DFT results

[r2SCAN] potassium beryllium phosphate (KBePO4) in Pna21 (remark: signs depend on the cell's orientation): piezoelectric stress coefficient (e15) = 0.21 C/m², piezoelectric stress coefficient (e24) = 0.26 C/m², piezoelectric stress coefficient (e31) = 0.13 C/m², piezoelectric stress coefficient (e32) = 0.15 C/m², piezoelectric stress coefficient (e33) = -0.27 C/m²
[r2SCAN+rVV10] MgCu2ZrTe4 in I-42m: mean electron mass = 0.47 electron masses
[r2SCAN] MgPt7Sb2P2 in I4/mmm: interband ε2 (3 eV) = 13, interband ε2 (5 eV) = 5.9
[r2SCAN] SnTaSe2 in C2: field gradient Vzz (Ta) = 7.02 ×10²¹ V/m², field gradient's asymmetry (Ta) = 0.45, quadrupole coupling size (Ta) = 538 MHz, highest NQR line (Ta) = 113 MHz
[r2SCAN] Pd9Si2(001) surface in Pnma: work function = 4.63 eV
[r2SCAN] Mg3SiO4F2 in Pnma: nearest neighbours (Si–O) = 1.61 Å, nearest neighbours (Mg–F) = 1.99 Å
[HSE06+SOC] Ca3SiO4Br2 in P-1, n-type conduction: Seebeck coefficient at 300 K (doping 1e+18 per cm³) = -371 μV/K, Seebeck coefficient at 300 K (doping 1e+19 per cm³) = -183 μV/K, Seebeck coefficient at 300 K (doping 1e+20 per cm³) = -55 μV/K
[phonons at Γ and the response to a field (r2SCAN)] Bi6WO12 in R-3, temperature: 900, bands: hse06, carriers: electrons, doping: 19: static permittivity, as AMSET was given it = 51.0, polar phonon's effective energy = 55 meV
[r2SCAN] V2AlB6 in P6/mmm: colour CIELAB (L*) = 78, colour CIELAB (a*) = 2, colour CIELAB (b*) = 1, colour CIELAB (C*) = 2
[r2SCAN] NaHg2AlF8 in C2/m: mean electron mass = 0.59 electron masses
[HSE06+SOC] SrBi2F8 in C2/m, n-type conduction: Seebeck coefficient at 300 K (doping 1e+18 per cm³) = -731 μV/K, Seebeck coefficient at 300 K (doping 1e+19 per cm³) = -533 μV/K, Seebeck coefficient at 300 K (doping 1e+20 per cm³) = -335 μV/K, Seebeck coefficient at 300 K (doping 1e+21 per cm³) = -141 μV/K
[HSE06] WSi3O8 in Immm: calculated smallest direct gap = 1.481 eV